Computed values

Within DFT-r2SCAN, ZrRuGe in Ima2 (remark: metallic, and in good metals electrons carry most of the heat) is found to have a bulk over shear modulus of 1.92, a longitudinal sound speed of 6.06 km/s, a transverse sound speed of 3.36 km/s, a mean sound speed of 3.74 km/s, a Debye temperature of 438 K and a minimum lattice thermal conductivity of 1.1 W/(m K).

Within DFT-r2SCAN, Zn8RuSc3 in #160 is found to have an electrons per atom (filled shells, Sc 3d) of 2.2, a band centre from the Fermi level (filled shells, Sc 3d) of -1.60 eV, an electrons per atom (filled shells, Ru 4d) of 7.8, a band centre from the Fermi level (filled shells, Ru 4d) of -1.64 eV, an electrons per atom (filled shells, Zn 3d) of 9.9 and a band centre from the Fermi level (filled shells, Zn 3d) of -7.54 eV.

Within DFT-r2SCAN, cubic Laves phase Cr2Ti (-1.5% (001) biaxial strain) (remark: without LO-TO splitting) is found to have a highest zone-center phonon frequency of 422 cm⁻¹.

Within r²SCAN+rVV10, Tl2NaK3Cl6 in #12 is found to have an electron mass (at 3° from a) of 0.54 m_e, an electron mass (along b) of 0.55 m_e and an electron mass (at 3° from the normal to the ab plane) of 1.1 m_e.

Within DFT-r2SCAN, BaBeUN3 in P21/m is found to have an electron mass (along b) of 0.64 m_e, an electron mass (at 5° from the normal to the bc plane) of 0.85 m_e and an electron mass (at 5° from c) of 1.0 m_e.

Hf5ScP6 in #12 was studied in DFT-r2SCAN, where its volume equals 17.9 Å³ per atom.

Within r²SCAN+rVV10, V2MoTe5Se in Cm is found to have a gap slope with pressure of -108 meV/GPa, a calculated gap slope with log volume of 2.82 eV, a log moment slope with log volume of 1.63 and a hydrostatic bulk modulus of 26.2 GPa.

Within DFT-r2SCAN, Sn2Rh2Ba in #14 is found to have a field gradient Vzz (Ba) of 9.06 ×10²¹ V/m², a field gradient's asymmetry (Ba) of 0.91, a quadrupole coupling size (Ba) of 51.7 MHz and a highest NQR line (Ba) of 29.2 MHz.

Within DFT-HSE06, a Zn-site vacancy in wurtzite zinc oxide in #186 is found to have a transition level above valence band (+2/+1) of 0.34 eV, a transition level below conduction band (+2/+1) of 2.19 eV, a transition level above valence band (+1/-1) of 0.48 eV, a transition level below conduction band (+1/-1) of 2.05 eV, a transition level above valence band (-1/-2) of 1.05 eV and a transition level below conduction band (-1/-2) of 1.47 eV.

Within DFT-r2SCAN, Y2GaAl in P21/m is found to have a states at the Fermi level of 0.58 per eV per atom.

Within DFT-r2SCAN, OsGe2 in C2/m is found to have a plasma frequency of 0.77 eV, a rms Fermi velocity of 2.00 ×10⁵ m/s, a resistivity times mean free path of 185 ×10⁻¹⁶ Ω m², a lowest plasma frequency of 0.47 eV, a highest plasma frequency of 1.07 eV and a resistivity times mean free path along best axis of 106 ×10⁻¹⁶ Ω m².

CdCu2SiSSe3 in #8 was studied in DFT (LDA), where its formation energy equals -0.43 eV per atom.

Within DFT-r2SCAN, Ga8Cu2Co3 in #65 is found to have an electrons per atom (filled shells, Co 3d) of 8.0, a band centre from the Fermi level (filled shells, Co 3d) of -1.60 eV, an electrons per atom (filled shells, Cu 3d) of 9.7, a band centre from the Fermi level (filled shells, Cu 3d) of -4.07 eV, an electrons per atom (filled shells, Ga 4s) of 1.1 and a band centre from the Fermi level (filled shells, Ga 4s) of -6.92 eV.

A (0001)-oriented surface of MnNiF6 in #148 (terminated by half a plane of Ni, with 3 F beneath) was studied in r²SCAN+U, where its surface energy equals 0.61 J/m².

Within DFT-r2SCAN, Ga substituting for Si in B20 nickel monosilicide in #198 (12.5% Ga substitution) is found to have a lattice constant a of 4.477 Å, a mean distance from the doped site to its 7 nearest neighbours of 2.460 Å and a change in volume per atom of 0.853 %.

Within OFR2, a neutral W-site vacancy in Mn2WSi in #123 (cell size N_atoms = 32) (remark: doubtful) is found to have a net spin moment of the cell of 6.094 μB.

Within r²SCAN+rVV10, CsUS3 in Pm-3m is found to have an energy above hull of 0.0 meV/atom, a cohesive energy of 4.87 eV/atom and a density of 5.45 g/cm³.

Li on Zn's site in Y2ZnO4 in C2/m was studied in r²SCAN with HSE06 band edges, where its emission width at 300 K (electron capture at charge 0) equals 0.70 eV.

Within r²SCAN+rVV10, CaAsI in #11 is found to have an interband ε2 (0.5 eV) of 8.8, an interband ε2 (0.75 eV) of 7.8, an interband ε2 (1 eV) of 8.2, an interband ε2 (1.25 eV) of 7.6, an interband ε2 (1.5 eV) of 6.7 and an interband ε2 (2 eV) of 5.8.

Within DFT-r2SCAN, Al2Y4La in #166 is found to have a resistivity times mean free path along worst axis of 36.6 ×10⁻¹⁶ Ω m².

Mo2Si2P5 in #160 (spin-orbit: if heavy) was studied in r²SCAN with the coupling to phonons, where its Sommerfeld coefficient γ in r2SCAN, with any correction for spin-orbit coupling equals 2.55 mJ/(mol K²).

Within DFT-r2SCAN, InTi4N in #63 is found to have a net magnetic moment of 0.05 μB per atom.

Ti2AlC MAX phase in P63/mmc was studied in DFT-r2SCAN, where its interband ε2 (3 eV) equals 15 and its interband ε2 (5 eV) equals 11.

Ruthenium-99 Mössbauer spectra of HgRu2Lu3 in #123 was studied in DFT-r2SCAN, where its isomer shift against Ru metal (Ru) equals -0.16 mm/s, its quadrupole coupling (Ru) equals 0.26 mm/s, its field gradient Vzz (Ru) equals 3.33 ×10²¹ V/m² and its field gradient's asymmetry (Ru) equals 0.00.